crystal & symmetry & method & result \\
\hline
C10H12N2OS2 & P-1 & r²SCAN+rVV10 & electric field gradient V$_{zz}$ at O 17.1 ×10²¹ V/m²; electric field gradient asymmetry η at the oxygen nucleus 0.67; abs(C$_{Q}$) for O 10.6 MHz; O NQR frequency ν$_{NQR}$ (highest line) 2.95 MHz \\
Mn2CoGaN & C2/m & r²SCAN & electric field gradient V$_{zz}$ at N 1.14 ×10²¹ V/m²; electric field gradient asymmetry η at the nitrogen nucleus 0.23; abs(C$_{Q}$) for N 0.564 MHz; N NQR frequency ν$_{NQR}$ (highest line) 0.455 MHz \\